Calculated properties

[r2SCAN+U] O4TiV (No. 6): E_form = -2.85 eV/atom
[r2SCAN+rVV10] AgGa5Te8 (No. 111): bulk/shear modulus ratio = 1.95, longitudinal wave velocity = 3.24 km s⁻¹, S-wave velocity VS = 1.79 km s⁻¹, Debye-averaged speed of sound = 1.99 km s⁻¹, Debye temp. = 190 K, minimal lattice thermal conductivity (k_min) = 0.39 W/(m K)
[r2SCAN+rVV10] CrP2RbS2Se5 (No. 5): dNN(P–S) = 2.03 Å, dNN(P–Se) = 2.18 Å, dNN(Cr–S) = 2.41 Å, dNN(Rb–Se) = 3.37 Å
[r²SCAN] As4Ir3La2Pt (No. 115): mean La Bader volume = 20.4 Å3, mean Ir Bader volume = 20.7 Å3, mean Pt Bader volume = 20.7 Å3, mean As Bader volume = 16.6 Å3